HSE06 with spin–orbit coupling gives AlGaIn2Te4 in C2 a S (undoped, τ ∝ 1/DOS, 600 K) of -201 μV/K and a S (undoped, τ ∝ 1/DOS, 900 K) of -138 μV/K.